According to r²SCAN, Sc2TiPtN (P4/mmm) has a bare plasma frequency ω_pl of 3.46 eV, a square root of the mean-square Fermi velocity of 3.78 ×10⁵ m/s, a resistivity–mean free path product (ρλ) of 17.2 ×10⁻¹⁶ Ω m², a lowest plasma frequency ω_p of 2.19 eV, a largest principal value of ω_p of 5.12 eV and a ρ × λ (best axis) of 8.35 ×10⁻¹⁶ Ω m².
According to r²SCAN, La2Pt3AgZn4 (P-4m2) has a bare plasma frequency ω_pl of 4.22 eV, a square root of the mean-square Fermi velocity of 4.96 ×10⁵ m/s, a resistivity–mean free path product (ρλ) of 14.4 ×10⁻¹⁶ Ω m², a lowest plasma frequency ω_p of 3.39 eV, a largest principal value of ω_p of 4.58 eV and a ρ × λ (best axis) of 12.0 ×10⁻¹⁶ Ω m².
According to r²SCAN, ScPt3 (P63/mmc) has a bare plasma frequency ω_pl of 3.96 eV, a square root of the mean-square Fermi velocity of 3.54 ×10⁵ m/s, a resistivity–mean free path product (ρλ) of 11.8 ×10⁻¹⁶ Ω m², a lowest plasma frequency ω_p of 3.67 eV, a largest principal value of ω_p of 4.10 eV and a ρ × λ (best axis) of 10.9 ×10⁻¹⁶ Ω m².
According to r²SCAN, BaPd3Bi2 (C2/m) has a bare plasma frequency ω_pl of 3.05 eV, a square root of the mean-square Fermi velocity of 4.22 ×10⁵ m/s, a resistivity–mean free path product (ρλ) of 23.7 ×10⁻¹⁶ Ω m², a lowest plasma frequency ω_p of 2.11 eV, a largest principal value of ω_p of 4.07 eV and a ρ × λ (best axis) of 14.0 ×10⁻¹⁶ Ω m².